HgSiF6 (space group R-3) | AM05 (remark: without LO-TO splitting) | highest-frequency Γ mode without LO–TO splitting 711 1/cm
Ba2RuCuGa6 (space group R-3m) | r²SCAN | unscreened intraband plasma energy 2.68 eV | lowest bare plasma energy over all polarisations 2.44 eV | lowest plasmon energy 12.00 eV | absorptance averaged over the solar spectrum in the opaque limit 42 % | light transmittance τ_v of a 10 nm layer 23 % | hyperbolic bandwidth 0.00 eV
FeNbF6 (space group Fm-3m), spins antiparallel between neighbouring (001) planes | PBEsol | density 3.410 g/cc | average nearest-neighbor distance ⟨d_NN⟩ 1.966 Å
cubic BN, (S_{N} + Mg_{B}) complex | r²SCAN | lowest energy found relative to the nearest-neighbour configuration for defects 2.99 Å apart in charge state 0 -0.76 eV
TaCoNi (space group I4mm), (100) surface, 4.7 Å film | PBEsol+SOC | net spin moment 0.22 μB per atom
FeNi3Al4 (space group P4/mmm), +1.2% biaxial strain in the (100) plane | r²SCAN | lowest optical-branch frequency at the BZ center (negative for an imaginary mode) 124.1 1/cm
YVO2(SeO3)2 (space group Aem2) | r2SCAN shifted to the HSE06 gap | index of refraction for a-polarized light (589 nm) 2.06 | real part of the refractive index for E ∥ b at 589 nm 2.51 | index of refraction along c at a wavelength of 589 nm 2.09
Na2AlCoO4 (space group P2/m) | r²SCAN | average distance from the Co site to its 6 nearest neighbors 1.946 Å
Rh4GeTe3 (space group Cmcm) | r²SCAN | formation energy -0.36 eV per atom
Ni6Sb (space group R-3m), 121Sb Mössbauer effect | r²SCAN | antimony isomer shift referenced to InSb 3.31 mm/s | e²qQ for Sb -1.36 mm/s | Sb-site V_zz 3.10 ×10²¹ V/m² | asymmetry parameter of the electric field gradient at Sb 0.00
double perovskite Mn2FeReO6 | r2SCAN+U shifted to the HSE06 gap | long-wavelength index of refraction 3.21 | ε_∞ 10.3 | real part of the complex refractive index at 589 nm 2.07 | Δn(λ → ∞) 0.817 | 589 nm birefringence 1.746 | direct-transition absorption onset at α = 1 × 10⁴ cm⁻¹ 0.96 eV
MgY2HfO6 (space group R3) | PBEsol | median optical excitation energy 8.873 eV
Be2Ge2As3P (space group C2), holes | HSE06 + spin-orbit coupling | Seebeck coefficient S at T = 300 K and doping concentration 1e+18 cm⁻³ 391 μV/K | Seebeck coefficient S at T = 300 K and doping concentration 1e+19 cm⁻³ 217 μV/K | Seebeck coefficient S at T = 300 K and doping concentration 1e+20 cm⁻³ 99 μV/K | Seebeck coefficient S at T = 300 K and doping concentration 1e+21 cm⁻³ 35 μV/K
Cs2Hg3Sn2S8 (space group P-1) | MACE-MPA-0 (machine-learned potential) | lowest optical-branch frequency at the BZ center (negative for an imaginary mode) 23.39 1/cm
MgZnSe2 (space group Cm), electrons | HSE06 + spin-orbit coupling | Seebeck coefficient S at T = 600 K and doping concentration 1e+18 cm⁻³ -361 μV/K | Seebeck coefficient S at T = 600 K and doping concentration 1e+19 cm⁻³ -176 μV/K | Seebeck coefficient S at T = 600 K and doping concentration 1e+20 cm⁻³ -53 μV/K
melt-quenched amorphous Al2O3-SiO2-CaO (31.9 mol% SiO2 and 29.2 mol% CaO, balance Al2O3) | r2SCAN+rVV10 (remark: a learned potential made the glass) | harmonic vibrational heat capacity per unit mass at 100 K 0.263 J/(g K) | harmonic vibrational heat capacity per unit mass at 150 K 0.425 J/(g K) | harmonic vibrational heat capacity per unit mass at 200 K 0.560 J/(g K) | harmonic vibrational heat capacity per unit mass at 250 K 0.670 J/(g K) | harmonic vibrational heat capacity per unit mass at 300 K 0.758 J/(g K) | harmonic vibrational heat capacity per unit mass at 400 K 0.882 J/(g K)